Simulation summary

formula	space group	case	method	remark	result
Bi2Se3 on MoTe2	-	-	r2SCAN+rVV10 with HSE06 band edges	unreliable, as it has next to no gap	conduction band lineup (top layer measured from the bottom layer) -1.57 eV
PtTlPb	No. 129	-	r2SCAN+rVV10	-	net magnetization 0.00 Bohr magnetons per atom
CuPdSe2	Pmna	-	r²SCAN	-	average volume per atom 21.4 Å^3/atom
NiCoSe4	P21/c	double counting: fixed, bands: r2scan, kelvin: 600	r2SCAN+DMFT at 600 K with a fixed double counting, paramagnetic	-	DMFT gap in the paramagnetic phase 0.0 eV; DMFT long-time local moment along one axis in the paramagnetic state, maximum over sites 0.34 μ_B; largest equal-time local moment along one axis in DMFT 1.37 μ_B